Simulation summary

Crystal; Method; Remark; Result
PdSn4 alloyed with Ag at 1 of 4 Pd positions and Pb at 2 of 16 Sn positions; DFT-r2SCAN; -; "volume change on forming from the elements -2.03 %; heat of formation -0.1662 eV/atom; energy above competing phases 0.0234 eV/atom"
Co3Sn2 with Zn on 2 of 8 Sn sites; DFT-r2SCAN; -; "volume change on forming from the elements -8.26 %; heat of formation 0.0552 eV/atom; energy above competing phases 0.070 eV/atom"
crystalline Ni2Al3; DFT-r2SCAN; -; "volume change on forming from the elements -1.73 %; heat of formation -309.5 kJ/mol; energy above competing phases -12.5 kJ/mol"
Ag9In4 with Sn on 6 of 16 In sites; DFT-r2SCAN; -; "volume change on forming from the elements -5.19 %; heat of formation -0.0183 eV/atom; energy above competing phases 0.022 eV/atom"
Cu5Sn4 with platinum occupying 7 out of 15 copper sites; DFT-r2SCAN; -; "volume change on forming from the elements -7.04 %; heat of formation -0.358 eV/atom; energy above competing phases 0.034 eV/atom"
Cu3Sn alloyed with Ag at 6 of 30 Cu positions and Zn at 1 of 10 Sn positions; DFT-r2SCAN; it fails the test of stability; "volume change on forming from the elements -7.13 %; heat of formation 0.0210 eV/atom; energy above competing phases 0.050 eV/atom"
Fe3Ga4; DFT-r2SCAN; -; "volume change on forming from the elements -14.2 %; heat of formation -73.5 kJ/mol; energy above competing phases 1.54 kJ/mol; Young's modulus 157 GPa; bulk modulus 118 GPa; shear modulus 62 GPa"
CuBi with aluminum occupying 2 out of 12 bismuth sites; DFT-r2SCAN; it fails the test of stability; "volume change on forming from the elements -3.86 %; heat of formation 0.0816 eV/atom; energy above competing phases 0.15 eV/atom"
Ag5Zn8; DFT-r2SCAN; -; "volume change on forming from the elements -0.83 %; heat of formation -44.6 kJ/mol; energy above competing phases -14.7 kJ/mol; Young's modulus 150.700 GPa; bulk modulus 103.6 GPa; shear modulus 59.9 GPa"
crystalline Cu6Sn5; DFT-r2SCAN; -; "volume change on forming from the elements -5.93 %; heat of formation -40.8 kJ/mol; energy above competing phases 9.1 kJ/mol"
AuSn with nickel occupying 5 out of 10 gold sites; DFT-r2SCAN; -; "volume change on forming from the elements -6.09 %; heat of formation -0.260 eV/atom; energy above competing phases -0.027 eV/atom"
Ag3Sn with aluminum occupying 3 out of 6 tin sites; DFT-r2SCAN; -; "volume change on forming from the elements -3.55 %; heat of formation -0.0153 eV/atom; energy above competing phases -0.0027 eV/atom"
Ni3In alloyed with Ag at 9 of 18 Ni positions and Pb at 2 of 6 In positions; DFT-r2SCAN; it fails the test of stability; "volume change on forming from the elements -8.73 %; heat of formation 0.1049 eV/atom; energy above competing phases 0.1791 eV/atom"
Cu3Sn alloyed with Co at 3 of 30 Cu positions and Al at 5 of 10 Sn positions; DFT-r2SCAN; -; "volume change on forming from the elements -7.09 %; heat of formation -0.0701 eV/atom; energy above competing phases 0.064 eV/atom"
CuSn with aluminum occupying 4 out of 10 tin sites; DFT-r2SCAN; it fails the test of stability; "volume change on forming from the elements -0.39 %; heat of formation -0.0348 eV/atom; energy above competing phases 0.1197 eV/atom"
PdAl2 with antimony occupying 7 out of 14 aluminum sites; DFT-r2SCAN; it fails the test of stability; "volume change on forming from the elements -3.79 %; heat of formation -0.449 eV/atom; energy above competing phases 0.18 eV/atom"
crystalline Pd5Ga3; DFT-r2SCAN; -; "volume change on forming from the elements -11.90 %; heat of formation -496.72 kJ/mol; energy above competing phases 10.24 kJ/mol; Young's modulus 118.700 GPa; bulk modulus 162.0 GPa; shear modulus 43.1 GPa"
PtGa with Ni on 1 of 12 Pt sites and Al on 6 of 12 Ga sites; DFT-r2SCAN; -; "volume change on forming from the elements -10.6 %; heat of formation -0.866 eV/atom; energy above competing phases 0.0034 eV/atom"
AuAl2 with zinc occupying 3 out of 7 gold sites; DFT-r2SCAN; -; "volume change on forming from the elements 10.3 %; heat of formation -0.276 eV/atom; energy above competing phases 0.00027 eV/atom"
AgZn with Sb on 2 of 10 Zn sites; DFT-r2SCAN; it fails the test of stability; "volume change on forming from the elements -1.13 %; heat of formation 0.0370 eV/atom; energy above competing phases 0.0700 eV/atom"
Au3In2 alloyed with Pd at 4 of 12 Au positions and Sn at 1 of 8 In positions; DFT-r2SCAN; -; "volume change on forming from the elements -1.37 %; heat of formation -0.332 eV/atom; energy above competing phases 0.0098 eV/atom"
Au7In3 with tin occupying 7 out of 18 indium sites; DFT-r2SCAN; it fails the test of stability; "volume change on forming from the elements -2.46 %; heat of formation -0.122 eV/atom; energy above competing phases 0.028 eV/atom"
crystalline Pt2Al; DFT-r2SCAN; -; "volume change on forming from the elements -5.70 %; heat of formation -262.23 kJ/mol; energy above competing phases -5.85 kJ/mol"
Pd5In3 alloyed with Cu at 4 of 20 Pd positions and Ga at 6 of 12 In positions; DFT-r2SCAN; -; "volume change on forming from the elements -12.0 %; heat of formation -0.523 eV/atom; energy above competing phases 0.021 eV/atom"